According to DFT (r2SCAN), Cr6 Pd1 S8 in R-3, #148 has a bulk modulus of 52 GPa.
At the DD-RSH-CAM level, Nb4Pt5Ge5 in P1 shows a calculated widest gap in the density of states around E_F of 1.146 eV and a calculated energy separation between the highest filled and lowest empty states of 1.146 eV.